Q: What does r²SCAN give for Al1 Ba1 Mg2 Pt1 (space group P4/mmm, no. 123)?
A: The Pt–Al nearest-neighbor distance is 2.43 Å, the Mg–Pt nearest-neighbor distance is 2.57 Å and the Ba–Mg nearest-neighbor distance is 3.53 Å.

Task: estimate the r2SCAN+rVV10 result for Cs1 F1 Se2 Th1 (space group P2_1/m, no. 11).
Answer: energy above hull (E_hull) 27 meV per atom, cohesive energy of the solid 5.20 eV per atom, density 5.41 g/cc and spin-orbit-corrected formation energy per atom -2.517 eV per atom

Task: estimate the r²SCAN result for BaMn2SbAs (space group I4mm) (remark: not the ground state; doubtful: it relaxed to a cell whose proportions differ from the given one's by over 8%).
Answer: mean density of states in a window of roughly ±0.2 eV centred on EF 0.552 states/eV per atom, DOS spin polarization near EF -36.33 % and maximum local spin moment 4.224 μ_B

Q: What does r²SCAN give for ZrReSi (space group P-62m)?
A: The density is 10.56 g/cc, the cohesive energy of the solid is 6.80 eV per atom and the Fermi-level density of states is 0.24 per eV per atom.

Task: estimate the r²SCAN result for Ga1 Nb4 Ni1 (space group P4/mcc, no. 124).
Answer: absorptive part of the interband relative permittivity at 3 eV 19 and absorptive part of the interband relative permittivity at 5 eV 10

Task: estimate the r2SCAN+rVV10 result for Fe1 S6 Ta2 (space group Cm, no. 8) (temp. 300 K).
Answer: a-axis lattice thermal conductivity 34 W/(m K), κL,b 33 W/(m K) and LTC along the c-axis 5.7 W/(m K)

Q: What does r²SCAN give for Mg1 P10 Si7 (space group P1, no. 1)?
A: The density is 2.34 g/cc, the ΔE vs. competing phases is 61 meV per atom and the cohesive energy of the solid is 3.98 eV per atom.

Q: What does r²SCAN give for Al5 Ca1 Pd2 (space group Immm, no. 71)?
A: The Vzz at the Ca nucleus is 2.97 ×10²¹ V/m², the calcium electric field gradient (EFG) asymmetry parameter is 0.15, the size of the Ca NMR quadrupolar coupling CQ is 2.93 MHz, the Ca NQR frequency ν_NQR (highest line) is 0.626 MHz, the Vzz at the Pd nucleus is -1.92 ×10²¹ V/m² and the palladium electric field gradient (EFG) asymmetry parameter is 0.45.